## cubic AlCGd3 (Pm-3m), aluminum–gadolinium anti-site defect pair, charge: 0
r2SCAN results
remark: ends as another defect, in which an exchanged atom lies far from the site that it was given
energy to exchange two nearby atoms: 3.16 eV

## Sr2RhPdZn (Imm2)
r2SCAN results
wavelength (dip in reflectance): 500 nm
reflectance (dip in reflectance): 44 %

## Li on InGaAs2(001)
r2SCAN results
interface energy: -2.57 J/m²

## cubic Mn2S4Zn (Fd-3m)
r2SCAN results
magnetisation: 0.72 T
spin polarisation at Fermi level: 100 %

## monoclinic Ca6K2O15Si4 (P2/c)
r2SCAN results
electron density of states mass: 0.48 m_e
effective density of conduction states at 300 K: 8.3e+18 per cm³
distance to the next conduction band: 0.37 eV
hole mass: 7.8 m_e
hole density of states mass: 8.5 m_e
effective density of valence states at 300 K: 6.3e+20 per cm³

## tetragonal silicon diselenide (SiSe2) (I-42d), +1.2% isotropic strain within the (001) plane
HSE06 results
calculated band gap: 3.5 eV
measured: unstrained SiSe2 (phase not stated): band gap = 2.4 eV

## tetragonal B4Rh4Tb (P4_2/nmc)
r2SCAN results
permittivity at 633 nm (ε2): 19

## NbCrFe (Amm2)
r2SCAN results
states at the Fermi level per eV per atom of its element (Nb 4d): 0.67
states at the Fermi level per eV per atom of its element (Cr 3d): 0.85
states at the Fermi level per eV per atom of its element (Fe 3d): 0.61

## rhombohedral AgS6Zr3 (R-3)
r2SCAN results
electrons per atom (filled shells, Ag 4d): 9.8
band centre from the Fermi level (filled shells, Ag 4d): -4.49 eV
electrons per atom (filled shells, Zr 4d): 2.7
electrons per atom (filled shells, S 3p): 4.6
band centre from the Fermi level (filled shells, S 3p): -4.01 eV

## monoclinic CaP2 (P2_1/c)
r2SCAN shifted to the HSE06 gap results
refractive index at 589 nm (perpendicular to the bc plane): 3.33
refractive index at 589 nm (along b): 3.56
refractive index at 589 nm (along c): 3.96

## tetragonal Ag2BaSe2 (I4_1/amd)
r2SCAN+rVV10 shifted to the HSE06 gap results
refractive index at long wavelengths: 2.41
electronic permittivity: 5.83
refractive index at 589 nm: 2.59
birefringence at long wavelengths: 0.080
birefringence at 589 nm: 0.081
Abbe number: 9.6

## cubic Al2B12H12 (Fm-3)
r2SCAN + SOC results
valence spin splitting: 0.00 meV
valence spin splitting coefficient α: 0.00 eV Å
conduction spin splitting: 0.00 meV
conduction spin splitting coefficient α: 0.00 eV Å

## MgCdZn3Te5 (Imm2), (100) surface, 4.4 Å film
HSE06 results
surface ionization energy: 5.9 eV

## monoclinic Ag2CdS3SeSn (Cm)
r2SCAN results
formation energy: -0.4 eV per atom

## rhombohedral FeO6RhSr3 (R-3c), absolute temperature 600 K
r2SCAN+U results
lattice thermal conductivity (a): 2.4 W/(m K)
lattice thermal conductivity (b): 2.4 W/(m K)
lattice thermal conductivity (c): 4.1 W/(m K)

## hexagonal S8V3W (P-6m2), cell parameters taken from WMo3S8
r2SCAN+D3(BJ) results
lowest optical phonon at the zone centre (negative if imaginary): 17.27 cm⁻¹

## C3H3F3N4 (P21/c)
r2SCAN+rVV10 results
energy above hull: 190 meV/atom
cohesive energy: 4.61 eV/atom
density: 1.95 g/cm³

## AlB2As2Sb (P3m1)
PBEsol results
bulk modulus: 95 GPa

## monoclinic MoN3Y (C2/c), absolute temperature 600 K
r2SCAN results
frequency below which heat is carried (50%): 61 cm-1
frequency below which heat is carried (90%): 194 cm-1

## orthorhombic Fr2P2Si (Ibam)
r2SCAN+rVV10 results
mean electron effective mass: 0.50 electron masses

## cubic Ni6PbY12 (111) surface (Im-3)
r2SCAN results
work function: 3.3 eV

## trigonal InS2Zr (P-3m1)
r2SCAN results
colour CIELAB (L*): 57
colour CIELAB (a*): -4
colour CIELAB (b*): -21
colour CIELAB (C*): 22

## orthorhombic ordered SrGa1.5Al0.5 (Fmmm)
r2SCAN results
interband ε2 (0.5 eV): 17
interband ε2 (0.75 eV): 20
interband ε2 (1 eV): 16
interband ε2 (1.25 eV): 11
interband ε2 (1.5 eV): 19
interband ε2 (2 eV): 12

## L10 NiPt (P4/mmm), (001) surface, ending in half a plane of Ni over Pt
r2SCAN results
moment within spheres of topmost atoms (Ni): 1.11 μB
moment within spheres of topmost atoms (Pt): 0.37 μB

## monoclinic CeLi3Se6U2 (C2/m)
HSE06 results
calculated least direct gap: 0.86 eV

## rhombohedral AlGa2Ni4Y (R-3m)
SevenNet-0 (machine-learned potential) results
lowest optical phonon at the zone centre (negative if imaginary): 72.97 cm⁻¹

## orthorhombic Cu4Sc3Si4 (Immm)
r2SCAN results
density: 5.08 g/cm³
energy above competing phases: -34 meV/atom
cohesive energy: 4.86 eV/atom
states at Fermi level: 0.20 per eV per atom

## monolayer PdS2 on Co(0001)
r2SCAN+rVV10 with HSE06 band edges results
remark: the sheet didn't stay whole; this method failed a lab check: a barrier's change between two contacts, against spectra
electron barrier: 0.707 eV
hole barrier: 1.53 eV

## monoclinic Mo2Se8Zr (C2/m)
HLE17 results
density of states within about 0.4 eV of the Fermi level: 0.566 states/eV per atom

## rhombohedral ordered Hf0.5Zr0.5N (R-3m)
r2SCAN results
elastic constant (C11): 477 GPa
elastic constant (C12): 152 GPa
elastic constant (C13): 187 GPa
elastic constant (C33): 425 GPa
elastic constant (C44): 197 GPa
elastic constant (C14): 48.2 GPa

## monoclinic C14H26N2O8 (C2)
r2SCAN+rVV10 results
field gradient Vzz (N): 2.49 ×10²¹ V/m²
field gradient's asymmetry (N): 0.30
quadrupole coupling size (N): 1.23 MHz
highest NQR line (N): 1.01 MHz

## AlB3P2As2 (P3m1), neutral As vacancy (4-fold site), 32-atom cell, from the pure elements
r2SCAN+D4 results
remark: doubtful: it includes the strain energy of another functional's geometry
formation energy: 0.4 eV